Simulation summary

Q: What does r2SCAN give for Au<sub>2</sub>AgIrBa<sub>6</sub> (space group R3)?
A: The volume of the conventional unit cell (hexagonal axes, 30 atoms) is 1280 Å³.

Task: estimate the r2SCAN result for Sr2Pd4SbAs3 (space group P-4m2).
Answer: volume of the unit cell 208.2 Å³ and number of formula units Z 1

Q: What does r²SCAN+rVV10 give for DyHCl<sub>2</sub> (space group P2<sub>1</sub>/m)?
A: The conventional cell volume (Z = 2) is 161.4 Å³.

Task: estimate the MACE-MPA-0+D3(BJ) (machine-learned potential) result for InCuBr<sub>2</sub>I<sub>2</sub> (space group P2/m).
Answer: cell volume V (6 atoms) 177.3 Å³

Q: What does HSE06+D3 give for NaH<sub>2</sub>N (space group P-42<sub>1</sub>m)?
A: The volume of the unit cell (Z = 2) is 76.46 Å³.

Task: estimate the SCAN+rVV10 result for Ti6PdIn (space group Pm-3).
Answer: unit-cell volume (8 atoms) 133.0 Å³

Q: What does r2SCAN give for NbN (space group Fm-3m)?
A: The volume of the conventional unit cell is 85.76 Å³ and the number of atoms in the cell is 8.

Task: estimate the PBEsol result for SnGe<sub>5</sub>N<sub>8</sub> (space group Pm).
Answer: volume of the unit cell 181.9 Å³ and number of formula units Z 1

Q: What does r²SCAN+rVV10 give for AlYTe<sub>3</sub> (space group Cmc2<sub>1</sub>)?
A: The unit cell volume is 685.2 Å³ and the number of atoms in the cell is 20.

Q: What does PET-OMAD-S (machine-learned potential) give for NiCoSi<sub>4</sub> (space group R-3m)?
A: The cell volume V (hexagonal axes) is 457.0 Å³, the number of formula units Z is 6 and the volume per atom is 12.70 Å³.

Task: estimate the r²SCAN+U result for NiBiF<sub>6</sub> (space group P312).
Answer: unit cell volume 110.3 Å³ and number of atoms in the cell 8

Q: What does PBEsol give for LiNa<sub>2</sub>PO<sub>4</sub> (space group I-42m)?
A: The unit cell volume is 195.9 Å³ and the number of atoms in the cell is 16.

Task: estimate the r2SCAN result for Zn2Ga2O5 (space group Pbca).
Answer: unit cell volume 769.7 Å³ and number of formula units Z 8

Q: What does PET-OMat-S (machine-learned potential) give for P<sub>2</sub>MoO<sub>8</sub> (space group Pnnm)?
A: The cell volume is 306.3 Å³ and the number of atoms in the cell is 22.

Q: What does PBE+D3 give for AgIO3 (space group Pca21)?
A: The unit cell volume (40 atoms) is 620.8 Å³ and the volume per atom is 15.52 Å³.

Q: What does r2SCAN give for YP<sub>5</sub> (space group P2<sub>1</sub>/m)?
A: The cell volume (12 atoms) is 245.5 Å³.

Task: estimate the SevenNet-0 (machine-learned potential) result for RbCsGeF<sub>6</sub> (space group F-43m).
Answer: cell volume (36 atoms) 727.8 Å³

Task: estimate the vdW-DF2 result for double perovskite WMgBa<sub>2</sub>O<sub>6</sub>.
Answer: cell volume V 577.0 Å³, number of atoms in the cell 40 and volume per atom 14.43 Å³

Task: estimate the PBEsol result for LiGaSi2O6 (space group C222).
Answer: unit-cell volume 270.1 Å³ and number of atoms in the cell 20

Q: What does r2SCAN give for UBa<sub>2</sub>O<sub>2</sub>F<sub>6</sub> (space group P-1)?
A: The volume of the unit cell (Z = 1) is 178.1 Å³.

Task: estimate the PBE result for AlInAsSb (space group R3m).
Answer: volume of the conventional unit cell (hexagonal axes) 358.2 Å³ and number of formula units Z 3

Q: What does PET-MAD-S 1.6 (machine-learned potential) give for Au<sub>4</sub>AsF (space group P-43m)?
A: The cell volume (Z = 1) is 143.7 Å³ and the volume per atom is 23.94 Å³.

Q: What does PBE give for NaInO (space group P4/mmm)?
A: The unit cell volume is 52.68 Å³ and the number of atoms in the cell is 3.

Q: What does r²SCAN+U give for V<sub>2</sub>LiF<sub>6</sub> (space group P-31c)?
A: The conventional cell volume is 197.5 Å³, the number of formula units Z is 2 and the volume per atom is 10.97 Å³.